Calculated properties

Within GFN1-xTB (tight binding), rhombohedral Al1 Ga4 N1 P4 in R3m is found to have a unit cell volume (hexagonal axes, 30 atoms) of 614.5 Å³ and a volume per atom of 20.48 Å³.
tetragonal K3 O7 Pu2 in I4/mmm was studied in DFT-r2SCAN, where its volume of the conventional unit cell (24 atoms) equals 395.8 Å³.